Calculated properties

crystal; space group; functional; result
K₂ZnGeO₄; Pca2₁; r2SCAN; "mean Bader effective charge Q_B of K 0.85 e; mean Bader effective charge Q_B of Zn 1.31 e; mean Bader effective charge Q_B of Ge 2.40 e; mean Bader effective charge Q_B of O -1.35 e"
CaMgPd; P-62m; r2SCAN; "mean Bader effective charge Q_B of Ca 1.33 e; mean Bader effective charge Q_B of Mg 1.27 e; mean Bader effective charge Q_B of Pd -2.60 e"
NiCu₂Zn₆; P-3m1; r2SCAN; "mean Bader effective charge Q_B of Ni -0.29 e; mean Bader effective charge Q_B of Cu -0.16 e; mean Bader effective charge Q_B of Zn 0.10 e"
LiCePO; P4/nmm; r2SCAN; "mean Bader effective charge Q_B of Li 0.85 e; mean Bader effective charge Q_B of Ce 2.09 e; mean Bader effective charge Q_B of P -1.72 e; mean Bader effective charge Q_B of O -1.22 e"
V2O3; P-1; r2SCAN+U; "mean Bader effective charge Q_B of V 1.93 e; mean Bader effective charge Q_B of O -1.29 e"
pyrochlore Tl₂Pt₂O₇; -; r2SCAN; "mean Bader effective charge Q_B of Tl 1.61 e; mean Bader effective charge Q_B of Pt 1.70 e; mean Bader effective charge Q_B of O -0.95 e"
YBi₂FeO₆; R3; r2SCAN+U; "mean Bader effective charge Q_B of Y 2.20 e; mean Bader effective charge Q_B of Bi 1.89 e; mean Bader effective charge Q_B of Fe 1.92 e; mean Bader effective charge Q_B of O -1.32 e"
Na₄Ca₂SnP₄; Cc; r2SCAN+rVV10; "mean Bader effective charge Q_B of Na 0.82 e; mean Bader effective charge Q_B of Ca 1.43 e; mean Bader effective charge Q_B of Sn 0.79 e; mean Bader effective charge Q_B of P -1.73 e"
LaCuSnS3; P21/m; r2SCAN; "mean Bader effective charge Q_B of La 1.86 e; mean Bader effective charge Q_B of Cu 0.44 e; mean Bader effective charge Q_B of Sn 1.11 e; mean Bader effective charge Q_B of S -1.14 e"
SrMgIrZn; R3m; r2SCAN; "mean Bader effective charge Q_B of Sr 1.31 e; mean Bader effective charge Q_B of Mg 1.22 e; mean Bader effective charge Q_B of Ir -2.32 e; mean Bader effective charge Q_B of Zn -0.21 e"
PtCu₂Au₈; C2/m; r2SCAN; "mean Bader effective charge Q_B of Pt -0.13 e; mean Bader effective charge Q_B of Cu 0.42 e; mean Bader effective charge Q_B of Au -0.09 e"
Ge₂VI₆; C2/m; r2SCAN+U+rVV10; "mean Bader effective charge Q_B of Ge 0.75 e; mean Bader effective charge Q_B of V 1.22 e; mean Bader effective charge Q_B of I -0.45 e"
C₂₀H₂₂Br₂N₂O₂; P-1; r2SCAN+rVV10; "mean Bader effective charge Q_B of C 0.11 e; mean Bader effective charge Q_B of H 0.20 e; mean Bader effective charge Q_B of O -1.23 e; mean Bader effective charge Q_B of N -1.34 e; mean Bader effective charge Q_B of Br -0.74 e"
SrLa₂Ag₂; P4/mbm; r2SCAN; "mean Bader effective charge Q_B of Sr 0.91 e; mean Bader effective charge Q_B of La 1.10 e; mean Bader effective charge Q_B of Ag -1.55 e"
MgGa₄S₇; Pmn2₁; r2SCAN; "mean Bader effective charge Q_B of Mg 1.70 e; mean Bader effective charge Q_B of Ga 1.31 e; mean Bader effective charge Q_B of S -0.99 e"
RbNaCd₂Sb₂; P-3m1; r2SCAN+rVV10; "mean Bader effective charge Q_B of Rb 0.76 e; mean Bader effective charge Q_B of Na 0.82 e; mean Bader effective charge Q_B of Cd 0.17 e; mean Bader effective charge Q_B of Sb -0.96 e"